Calculated properties

Crystal, Symmetry, Case, Functional, Remark, Result
In7PAs6, R3m, +2% uniaxial strain along [11-20], SevenNet-0+D3(BJ) (machine-learned potential), without LO-TO splitting, highest Γ-point phonon frequency 312 1/cm
cubic Ga2V3N, #213, -, DFT-r2SCAN, -, V 3d orbital occupancy per atom 3.9; E_F-referenced center of mass of the occupied V 3d partial DOS -2.29 eV; Ga 4s orbital occupancy per atom 1.0; E_F-referenced center of mass of the occupied Ga 4s partial DOS -8.46 eV; Ga 4p orbital occupancy per atom 2.4; E_F-referenced center of mass of the occupied Ga 4p partial DOS -4.32 eV